Calculated properties

[GGA-PBEsol] tetragonal BaSr2Ru3O9 in P4/mmm, No. 123: volume of the conventional unit cell = 183.1 Å³, number of atoms in the cell = 15
[WC] rhombohedral RbBiTe2 in R-3m, No. 166: volume of the conventional unit cell (hexagonal axes, Z = 3) = 452.7 Å³
[r²SCAN] ZrSn in Pnma: volume of the conventional unit cell (8 atoms) = 183.9 Å³
[BEEF-vdW] stannite Cu2CdSnS4: volume of the conventional unit cell = 357.4 Å³, number of atoms in the cell = 16
[r2SCAN+rVV10] tetragonal RbSrNb2O6 in P4/mmm, No. 123: volume of the conventional unit cell (10 atoms) = 130.5 Å³
[r²SCAN] La6IrO12 in R-3: volume of the conventional unit cell (hexagonal axes) = 913.7 Å³, number of formula units Z = 3
[PET-OMat-S (machine-learned potential)] monoclinic Cs2PtIClBr2 in Pm, No. 6: volume of the conventional unit cell (7 atoms) = 316.4 Å³, volume per atom = 45.20 Å³
[HSE06+D3] Li4Cd2Si2TeSe7 in Pm: volume of the conventional unit cell = 372.8 Å³, number of formula units Z = 1, volume per atom = 23.30 Å³
[r²SCAN] tetragonal TiRe2 in I4/mmm, No. 139: volume of the conventional unit cell = 89.34 Å³, number of formula units Z = 2, volume per atom = 14.89 Å³
[MACE-MPA-0 (machine-learned potential)] TiNH in F-43m: volume of the conventional unit cell = 96.83 Å³, number of atoms in the cell = 12
[r2SCAN+rVV10] tetragonal GaHfSbO6 in P42nm, No. 102: volume of the conventional unit cell (18 atoms) = 203.6 Å³
[r²SCAN] CaRh2 in Fd-3m: volume of the conventional unit cell (24 atoms) = 422.2 Å³, volume per atom = 17.59 Å³